{"compound": "Na2Mn2GeS6", "space_group": "C2/m", "method": "r2SCAN meta-GGA", "energy above the convex hull [meV atom⁻¹]": 57, "crystal binding energy relative to isolated atoms [eV atom⁻¹]": 3.65, "D_calc [g/cm³]": 3.16}
{"compound": "CuMnPtO6 (copper manganese platinum oxide)", "space_group": "C2/c", "method": "r2SCAN+U", "EFG tensor eigenvalue Vzz for Cu [×10²¹ V/m²]": 15.0, "(Vxx − Vyy)/Vzz at the Cu site": 0.93, "Cu quadrupolar coupling constant CQ (absolute value) [MHz]": 79.5, "maximum copper nuclear quadrupole resonance (NQR) frequency [MHz]": 45.1, "EFG tensor eigenvalue Vzz for Mn [×10²¹ V/m²]": 0.60, "(Vxx − Vyy)/Vzz at the Mn site": 0.60}